Computed values

r²SCAN gives Al₂C₂V₃W (P3m1) a minimum over directions of the r2SCAN phonon-limited resistivity ρ at 300 K of 14.69 μΩ-cm.
r²SCAN+U predicts that CaF₅Mn (P2₁/c) has a computed E_g of 2.11 eV.
r²SCAN gives Al₄O₁₁Y₄ (P1) a powder SHG coefficient of 4.64 pm/V, a maximum SHG coefficient d for parallel pump and harmonic polarizations of 8.22 pm/V and a nonlinear optical Miller delta δ_M of 0.096 pm/V.
HSE predicts that ordered ReSe₁.₅S₀.₅ (P1̄) has a computed E_g of 1.94 eV.
r²SCAN+rVV10 predicts that KO (010) covered by Cr (100) (remark: this method failed a lab check: work of separation) has an ideal work of separation of 0.54 J m-2.
r²SCAN+rVV10 gives Sb₂S₃ (101) covered by Co₂Si (100) a shortest interatomic distance across the interface of 2.10 angstrom and a dipole-induced potential shift at the interface of -1.37 eV.
r²SCAN+rVV10 predicts that C₆H₄KNO₃ (P2₁/c) has a ΔH_f of -0.35 eV/atom.
GGA-PBEsol gives Ba₂O₆UZn (Fm3̄m) (remark: doubtful) a hole effective mass (harmonic mean over directions) of 1.310 mₑ.
r²SCAN+rVV10 predicts that C₆H₇AgN₂O₂S (P2₁/c) has a n(Ag 4d) per atom summed over filled states of 9.8, a VBM-referenced center of mass of the occupied Ag 4d partial DOS of -2.41 eV, a n(C 2p) per atom summed over filled states of 2.9, a VBM-referenced center of mass of the occupied C 2p partial DOS of -5.46 eV, a n(O 2p) per atom summed over filled states of 4.8 and a VBM-referenced center of mass of the occupied O 2p partial DOS of -3.73 eV.
r²SCAN predicts that In₄PdRh₂ (I4/mmm) has a ρλ along the worst axis of 19.1 ×10⁻¹⁶ Ω m².
r²SCAN+SOC gives n-type carriers in ordered Ba₀.₅Sr₀.₅SeO₃ (R3̄) a thermopower at 300 K for a doping level of 1e+18 cm⁻³ of -729 μV/K, a thermopower at 300 K for a doping level of 1e+19 cm⁻³ of -531 μV/K, a thermopower at 300 K for a doping level of 1e+20 cm⁻³ of -333 μV/K and a thermopower at 300 K for a doping level of 1e+21 cm⁻³ of -138 μV/K.
r²SCAN with HSE06 band edges predicts that N vacancy in GaAl3N4 (Cm) (site 2a at 0.44 0 0.76, in the growth that favours it most) has a formation energy E_f of the defect with charge -3 for a Fermi level at the top of the valence band of 18.55 eV.
evGW0@r²SCAN gives Fe₂PbS₄ (I4/m) a computed E_g of 1.38 eV.
r²SCAN gives Ag₂O₄P (P2₁/m) a mean Ag Bader volume of 19.4 Å3, a mean P Bader volume of 2.8 Å3 and a mean O Bader volume of 14.9 Å3.
r²SCAN predicts that buetschliite (C₂CaK₂O₆) has a C11 of 129 GPa, a C12 of 41.2 GPa, a C13 of 32.6 GPa, a C33 of 54.4 GPa, a C44 of 13.6 GPa and a C14 of -5.0 GPa.
HSE predicts that Ga₂S₂Te (Cc) has a computed direct band gap of 1.54 eV and a computed E_gap with SO coupling of 1.51 eV.
GGA-PBEsol predicts that Ti₄Zn (I4/mmm) (under biaxial strain of -1.2% in the (100) plane) has a DOS within ~0.2 eV of E_F of 1.189 states/eV per atom, an energy relative to the unstrained structure of 2.623 meV/atom and a mean in-plane stress σ_∥ (positive = tensile) of -2.221 GPa.
optPBE-vdW predicts that CoNi₂Zn (P4/mmm) (remark: doubtful: it includes the strain energy of another functional's geometry) has a ΔH_f of -0.08 eV/atom.
r²SCAN gives ordered Cd₀.₈Zn₀.₂S (R3m) (300 K) an upper cut-off frequency enclosing 50% of the integrated spectral thermal conductivity κ(ω) of 36 cm^-1 and an upper cut-off frequency enclosing 90% of the integrated spectral thermal conductivity κ(ω) of 71 cm^-1.
r²SCAN shifted to the HSE06 gap gives Cr₅InSe₈ (Cm) a RI (long-wavelength limit) of 3.54, an ε_∞ of 12.5, a n at 589 nm of 3.55, an optical birefringence (λ → ∞) of 0.232, an optical birefringence at 589 nm of 0.901 and an absorption threshold for vertical transitions at α = 1 μm⁻¹ of 1.15 eV.
r²SCAN predicts that Au₂InSn(0 1 0) (Pmmn) (a half layer of InSn termination above 2 Au) has a surface relaxation Δz of the outer In atoms (relative to the slab center, outward positive) of -0.28 angstrom and a surface relaxation Δz of the outer Sn atoms (relative to the slab center, outward positive) of 0.14 angstrom.
r²SCAN predicts that Al₂O₆SiZn (C2/c) (300 K) has a percentage ratio of third-order to harmonic forces under classical thermal sampling of 14, a four-phonon scattering as a percentage of all scattering of heat-carrying phonons of 30 and a tunnelling contribution as a percentage of thermal conductivity of 9.
PET-OMat-S (machine-learned potential) gives Cu₂PtTi (P4/mmm) a ΔH_f of -0.29 eV/atom.
r²SCAN+SOC predicts that holes in WC-type tantalum(III) nitride (remark: The undoped crystal's own electrons and holes change the coefficient by 10 μV/K or more up to 10¹⁹ per cm³ at 300 K, up to 10²⁰ at 600 K and up to 10²⁰ at 900 K, and the second set's often at heavier doping and lower temperature too. Those values hang on the overlap, and on giving electrons and holes the same relaxation time. r2SCAN can close a real gap. HSE06 gives these bands no gap) has a thermopower at 900 K for a doping level of 1e+18 cm⁻³ of 52 μV/K, a thermopower at 900 K for a doping level of 1e+19 cm⁻³ of 56 μV/K and a thermopower at 900 K for a doping level of 1e+20 cm⁻³ of 82 μV/K.
r²SCAN gives Mg4Rh2PdAu (R-3m) an unscreened free-carrier plasma energy ħω_p of 5.29 eV, a lowest bulk plasmon energy of 14.86 eV, a negative of the ratio of the real to the imaginary part of the permittivity at 633 nm of 0.52, an opaque-surface solar absorptance α_sol of 35 %, a light transmittance τ_v of a 10 nm layer of 32 % and a width of the hyperbolic frequency range of 0.00 eV.
PET-OMat-S (machine-learned potential) predicts that Heusler Cu₂InY (Fm3̄m) has a lowest zone-center optical phonon frequency (negative if imaginary) of 101.1 cm^-1.
r²SCAN gives O₅Pb₂Ti₂ (Pmmm) a mean atomic volume of 13.5 Å³ per atom.
HSE gives Cl₆HoNaRb₂ (I4/m) (remark: 4f levels left out) a computed E_g of 6.80 eV.
r²SCAN predicts that Ba2IrZn3Sn4 (P-4m2) has a Drude plasma energy ħΩ_p of 4.42 eV, a root mean square (RMS) electron velocity on the Fermi surface of 6.18 ×10⁵ m/s, an interconnect figure of merit ρλ of 17.2 ×10⁻¹⁶ Ω m², a lowest plasma frequency ω_p of 2.41 eV, a Drude plasma energy (maximum over directions) of 5.14 eV and a ρ_0λ along the best axis of 13.1 ×10⁻¹⁶ Ω m².
r²SCAN shifted to the HSE06 gap gives Mo₂O₈TlY (P3̄m1) an absorption threshold for vertical transitions at α = 1 μm⁻¹ of 5.10 eV, a computed optical absorption onset relative to E_g of 0.03 eV, an absorption threshold for vertical transitions at α = 10 μm⁻¹ of 5.45 eV, a direct contribution to the absorption coefficient at 589 nm of 0.00 per μm and an ideal solar cell efficiency for a 0.5 μm thick absorber with direct absorption only of 0.0 %.
HSE predicts that a Mg_B-Vac_B pair in h-boron nitride (remark: Mg_B–v_B(-4) may not be converged; Mg_B–v_B can rearrange into a lower defect; v_B(-3) may not be converged; v_B can rearrange into a lower defect) has a pair binding energy (E_F at the CBM, positive if bound) of 0.24 eV.
r²SCAN+rVV10 with HSE06 band edges predicts that Cuᵢ in palladium(II) iodate (Pd(IO₃)₂) (Pbca) has a no. of unpaired electrons for defect charge +2 of 1, a no. of unpaired electrons for defect charge +1 of 0.00 and a no. of unpaired electrons for defect charge 0 of 1.